{"formula": "monoclinic Cs3W5S10F3", "sg": "C2, no. 5", "xc": "r2SCAN+rVV10", "conventional cell volume [Å³]": 2672, "number of formula units Z": 6}
{"formula": "rhombohedral silver cyanide", "sg": "R3m, no. 160", "xc": "HSE06+D3", "unit cell volume (hexagonal axes) [Å³]": 181.5, "number of atoms in the cell": 9}
{"formula": "rhombohedral LiMg2NpO6 (lithium magnesium neptunium oxide)", "sg": "R3, no. 146", "xc": "DFT-r2SCAN", "unit cell volume (hexagonal axes, 30 atoms) [Å³]": 343.2}
{"formula": "2H-aluminum nitride", "xc": "DFT-r2SCAN", "volume of the conventional unit cell [Å³]": 41.54, "number of formula units Z": 2, "volume per atom [Å³]": 10.38}